compound; symmetry; system; method; remark; result
LiSr2RuO6; P21/c; -; r2SCAN; -; "EFG asymmetry (Ru) 0.54; magnitude of CQ(Ru) 4.59 MHz; highest pure quadrupole resonance frequency of ruthenium 1.31 MHz"
(1 1 -1) TiMnO4 surface; P2_1/c, No. 14; top layer O, then MnTiO2; r2SCAN+U; -; atom-projected moment m of the Mn atoms closest to the surface 2.50 μ_B
(11-20) Sr2CN2F2 surface; P-3m1, No. 164; 10.0 Å thick; r2SCAN+SOC; -; surface energy per unit area 0.6 J m⁻²
Ag2RbBr2Cl; P2_1/m, No. 11; -; r2SCAN+rVV10; -; "effective electron mass at 8° to the c direction 0.42 m0; effective electron mass at 8° to the a* axis 0.50 m0; conduction-band effective mass along b 0.52 m0"
orthorhombic YF3; -; interstitial sodium diffusion, singly positive; CCSD(T) embedded in RPA+; this method missed its lab check; migration barrier along [0 1 0] 1.25 eV
TiCuSbS4; I-42d, No. 122; -; r2SCAN+rVV10; -; theoretical VBM–CBM gap 0.1 eV
YTeH; P-6m2, No. 187; -3.6% uniaxial strain parallel to [0001]; r2SCAN; -; average strain perpendicular to the loading direction 0.833 %
ScYAs2O8; I-4m2, No. 119; -; HSE06; -; ΔEf -2.4 eV atom⁻¹
(2 1 1) Os3Si7 surface; Im-3m, No. 229; -; r2SCAN; -; surface energy per unit area 1.6 J m⁻²
GaPdY; Pnma, No. 62; -; r2SCAN; -; compression modulus 103 GPa
AlBN2; Cm, No. 8; -; SCAN+rVV10; -; volume 9 Å^3/atom
Na2S2O3; P2_1/c, No. 14; F_O center, Wyckoff position 4e (0.16, 0.7, 0.12), at the chemical potential limit most favorable to the defect; r2SCAN with HSE06 band edges; -; defect formation energy at mid-gap 1.21 eV
CuSc6C4; Cmcm, No. 63; -; r2SCAN; -; ΔEf -0.5 eV atom⁻¹
IrFe7Nb8Sb8; F-43m, No. 216; -; r2SCAN; -; ΔEf -0.3 eV atom⁻¹
SrCl2·2H2O; C2/c, No. 15; CB electrons; r2SCAN + spin-orbit coupling; -; "thermopower S with 1e+18 carriers/cm³ at 600 K -468 uV/K; thermopower S with 1e+19 carriers/cm³ at 600 K -274 uV/K; thermopower S with 1e+20 carriers/cm³ at 600 K -106 uV/K"
In5Ni4La2; Fmmm, No. 69; -; r2SCAN; -; volume 21 Å^3/atom
TiSe3; Cmcm; at 1 GPa; BEEF-vdW; -; volume 23 Å^3/atom
Ga3N2As; I-4m2; -; LDA; -; θD from the mean sound velocity 437.1 K
MgSb2O4; P4_2/mbc, No. 135; Te_Sb center, in the growth limit that most favours this defect; r2SCAN with HSE06 band edges; -; defect formation energy at mid-gap 1.11 eV
pyrargyrite (Ag3SbS3); -; -; r2SCAN; -; "peak center of the strongest Raman line 319 cm^-1; percentage of the total Raman spectral area in the strongest line 34; Raman scattering efficiency of the most intense mode 4700 ×10⁻⁹ per cm per sr; Raman efficiency (total) 14000 ×10⁻⁹ per cm per sr; directionally averaged high-frequency permittivity 7.90"
AlCuNi; P3m1, No. 156; -; r2SCAN; -; ΔEf -0.4 eV atom⁻¹
AlZn2PdIr2Zr3; Amm2, No. 38; -; r2SCAN; -; "C44 52.3 GPa; C55 76.7 GPa; C66 81.5 GPa"
SmOF; R-3m, No. 166; Sm_i center; HSE06; 4f levels left out; "acceptor level (0/−1) above Ev 5.48 eV; acceptor level (0/−1) below Ec 0.76 eV"
AgPt4Y2Ge3; P-4m2, No. 115; -; r2SCAN; -; N(EF) with SOC 0.65 per eV per atom
Np3Cs4Si4O17; C2/m, No. 12; -; r2SCAN; -; "E_hull 14 meV per atom; cohesive energy 5.97 eV atom⁻¹; ρ 5.46 g cm⁻³; formation enthalpy with spin-orbit coupling -3.031 eV atom⁻¹"
Cu2AgNi3O6; C2/m; -; r2SCAN; -; ΔEf -0.9 eV atom⁻¹
AgZr6Sb2; P-62m, No. 189; -; r2SCAN; -; compression modulus 117 GPa
CoAg6F12; P-1, No. 2; -; r2SCAN+U; -; "C24 6.4 GPa; C25 5.6 GPa; C26 6.3 GPa; C34 9.2 GPa; C35 5.3 GPa; C36 4.7 GPa"
Zr6CoBi2; P-62m; (10-10) surface, no spin; r2SCAN; -; surface energy per unit area 1.3 J m⁻²
Sn3NiEu; I4mm, No. 107; (001)-plane biaxial strain: +1.6%; r2SCAN; -; "D(E) averaged from about 0.2 eV below to about 0.2 eV above EF 0.485 states/eV per atom; spin polarisation near the Fermi level 28.16 %; highest spin moment of any atom 6.528 μ_B; energy relative to the unstrained structure 4.173 meV per atom; average in-plane stress (σxx + σyy)/2 (tensile > 0) 1.776 GPa"
alpha-cristobalite GeO2; P41212; O vacancy; DD-RSH-CAM; -; "transition level (+2/0) above Ev 3.55 eV; transition level (+2/0) below Ec 4.63 eV; acceptor level (0/−1) above Ev 7.96 eV; acceptor level (0/−1) below Ec 0.23 eV"
Nb2SbO7F; Cmmm, No. 65; -; r2SCAN; "has imaginary modes; without LO-TO splitting"; highest phonon wavenumber at q = 0 (without LO–TO splitting) 860 cm^-1